Computed values

- AuCuIn2Se4 (space group I-4): PBEsol min. optical phonon freq. at Γ (imag. as negative) 17.64 1/cm
- Bi4CaSrO8 (space group Cm, #8), under biaxial strain of +2.4% in the (100) plane: r²SCAN+D3(BJ) min. optical phonon freq. at Γ (imag. as negative) 33.22 1/cm
- beta-TeO3, under biaxial strain of +0.8% in the (10-10) plane: PBEsol min. optical phonon freq. at Γ (imag. as negative) 193.5 1/cm, mean high-frequency relative permittivity 5.415, long-wavelength index of refraction (isotropic average) 2.327
- Y3AsTe2 (space group P-3m1, #164), under biaxial strain of +0.75% in the (0001) plane: r2SCAN min. optical phonon freq. at Γ (imag. as negative) 81.04 1/cm
- B20 RuGe (space group P213), -1% uniaxial strain along [110]: r2SCAN min. optical phonon freq. at Γ (imag. as negative) 119.7 1/cm
- Mg3Hg2Te5 (space group R3m), at 4 GPa: PBEsol min. optical phonon freq. at Γ (imag. as negative) 11.33 1/cm
- 15R-ZnS, +2.4% uniaxial strain parallel to [11-20]: r2SCAN min. optical phonon freq. at Γ (imag. as negative) 48.81 1/cm, mean high-frequency relative permittivity 5.395, long-wavelength index of refraction (isotropic average) 2.323; vs experiment: unstrained ZnS (phase not stated): electronic permittivity = 5.2; unstrained ZnS (zincblende, F-43m): refractive index = 2.36 (single crystal, n0)
- CrZnP2O7 (space group P1, #1): PBEsol min. optical phonon freq. at Γ (imag. as negative) 64.85 1/cm
- PtTe (space group P6_3/mmc, #194): CHGNet 0.3.0 (machine-learned potential) min. optical phonon freq. at Γ (imag. as negative) -98.90 1/cm
- chalcopyrite ZnGeSb2 (space group I-42d), +1.5% biaxial strain in the (001) plane: LDA min. optical phonon freq. at Γ (imag. as negative) 52.54 1/cm
- Ba2BiInS5 (space group Cmc21): r2SCAN min. optical phonon freq. at Γ (imag. as negative) 33.45 1/cm
- FeSc3O (space group Pm-3m, #221), -1.5% equibiaxial strain in (111), other strain components zero: PBEsol min. optical phonon freq. at Γ (imag. as negative) 118.7 1/cm
- Au3AgZn4 (space group R-3m), +2.25% shear strain between [0001] and [11-20]: PBEsol min. optical phonon freq. at Γ (imag. as negative) 43.04 1/cm
- Ta2WVC4 (space group R-3m, #166): MACE-MPA-0 (machine-learned potential) min. optical phonon freq. at Γ (imag. as negative) -35.93 1/cm
- CdZn3Be2Se2Te4 (space group C2, #5), +2% uniaxial strain parallel to [100]: HSE06 min. optical phonon freq. at Γ (imag. as negative) 47.97 1/cm
- SnTe (space group R-3m): r²SCAN+rVV10 min. optical phonon freq. at Γ (imag. as negative) 51.83 1/cm
- MoK2F5 (space group P4/mmm, #123): PBEsol (remark: not the ground state; doubtful: two programs disagree under PBEsol) min. optical phonon freq. at Γ (imag. as negative) -60.99 1/cm
- MoTi2Mg (space group P4/mmm, #123): PBEsol min. optical phonon freq. at Γ (imag. as negative) 129.5 1/cm
- SrBr2 (space group Fm-3m), on the lattice of BaBr2: r2SCAN min. optical phonon freq. at Γ (imag. as negative) 68.40 1/cm
- AuAg2RbS2 (space group C2/m, #12): PET-OMat-S (machine-learned potential) min. optical phonon freq. at Γ (imag. as negative) 32.30 1/cm
- BiFeV (space group P6_3/mmc, #194): HSE12 (remark: doubtful: the cell isn't fully relaxed) min. optical phonon freq. at Γ (imag. as negative) -554.9 1/cm
- AlSiP (space group P3m1, #156), under biaxial strain of -3% in the (0001) plane: r2SCAN min. optical phonon freq. at Γ (imag. as negative) 97.22 1/cm, κl,avg (300 K) 92.60 W/(m K), κL (⊥ c, 300 K) 96.05 W/(m K), lattice thermal conductivity κL along c at 300 K 85.72 W/(m K), average κL at 300 K (isotopically pure) 93.76 W/(m K)
- monoclinic WO3 (space group P2_1/c, #14), +1% uniaxial strain parallel to [010]: r2SCAN (remark: doubtful: the cell isn't fully relaxed) min. optical phonon freq. at Γ (imag. as negative) 37.72 1/cm
- Mo3RuCN3 (space group Pm): PBEsol min. optical phonon freq. at Γ (imag. as negative) 87.75 1/cm